At the HSE06 hybrid DFT level, C14H12O2 (space group P-1) shows a calculated direct band gap of 4.25 eV and a calculated Eg^SOC of 4.19 eV. At the r2SCAN meta-GGA level, intermetallic Ca2Pd2Bi (space group Immm) shows a Bader partial charge averaged over Ca sites of 1.39 e, a Bader partial charge averaged over Pd sites of -1.02 e and a Bader partial charge averaged over Bi sites of -0.74 e. At the GGA-PBEsol level, tungsten ruthenium silicide (WRu3Si4) (space group R3) (remark: without LO-TO splitting) shows a top zone-centre optical mode of 435 cm^-1. At the r2SCAN+rVV10 level, mercury indium uranium chloride (HgInUCl6) (space group P-31c) shows an absolute local spin moment on U including SOC of 1.05 μB. At the r2SCAN meta-GGA level, the (100) facet of ordered Ba0.5Sr0.5CuSF (space group P4mm) (outermost layer SrCuSF, subsurface BaCuSF and, on the other side, outermost layer BaCuSF, subsurface SrCuSF) shows a γ_avg of 0.58 J m⁻², a surface LUMO depth below the bulk conduction band minimum of 0.59 eV and an average tensile surface stress (τ11 + τ22)/2 of -0.4 N/m. At the HSE06+D3 level, iron rhenium fluoride (FeReF7) (space group P-1) shows a magnetization M of 0.00 μB/atom. At the r2SCAN meta-GGA level, HfNiRuZn (space group Pmmm) shows a shortest Hf–Ru bond length of 2.65 Å and a shortest Ni–Zn bond length of 2.65 Å. According to PET-MAD-S 1.6 (machine-learned potential), alpha-titanium (uniaxially strained by +1% along [0001]) has an E_strained − E_unstrained of 0.867 meV atom⁻¹ and a uniaxial normal stress (compression negative) of 1.558 GPa. According to r2SCAN meta-GGA, intermetallic ScAgAuAl (space group F-43m) has a volume-normalised absorption cross-section of a small spherical particle in water over 400–700 nm of 19 μm²/μm³ and a volume-normalised absorption cross-section of a small spherical particle in water over 700–1350 nm of 5.0 μm²/μm³. At the r2SCAN with HSE06 band edges level, F_O in palladium selenate (PdSeO4) (space group C2/c) (8f site at (0.18, 0.08, 0.78), in equilibrium with the host's decomposition products) (remark: further charges may be stable) shows an E_f(q = 0, EF = E_VBM) of 0.92 eV and an E_f(q = -1, EF = E_VBM) of 2.45 eV. According to r2SCAN meta-GGA, calcium ruthenium germanide (CaRu4Ge6) (space group I-42m) has a D(EF) of 0.29 per eV per atom. At the r2SCAN+rVV10 level, glassy ZnGeInSnOx (Zn:Ge:In:Sn = 58:22:14:6) (remark: a learned potential made the glass; this method failed its lab check; its conductivities tend to be low) shows a harmonic (Allen-Feldman) thermal conductivity at 600 K of 0.798 W m-1 K-1. According to r2SCAN+rVV10, rubidium samarium terbium sulfide (Rb3SmTb2S6) (space group C2/m) has a b-axis hole mass mh,b of 0.63 m_e, a mh* (∥ a) of 0.63 m_e and an effective mass of holes along c* of 4.1 m_e. According to r2SCAN+rVV10 shifted to the HSE06 gap, C18H18Cl2N2O2 (space group P-1) has a threshold energy for direct absorption of 1 per micrometer of 4.10 eV, a calculated absorption edge offset above Eg of 0.34 eV, a threshold energy for direct absorption of 10 per micrometer of 4.42 eV, a direct-transition absorption coefficient α(589 nm) of 0.00 per μm and an ideal solar cell efficiency η (thickness L = 0.5 μm, direct absorption) of 0.0 %. According to r2SCAN meta-GGA, Cs2PdPoO6 (space group P-3m1) has a distance to the convex hull of 3 meV atom⁻¹, a cohesion energy of 3.50 eV atom⁻¹, a density ρ of 5.56 g/cm^3 and a formation energy with SOC of -0.964 eV atom⁻¹. At the r2SCAN+rVV10 level, BaY2S4 (space group Cmcm) (at 600 K) shows a median mean free path (MFP) of heat-conducting phonons of 16 nm, a thermal-conductivity-weighted median phonon group velocity of 2.5 km/s and a median phonon lifetime (heat-carrying modes) of 5.6 ps.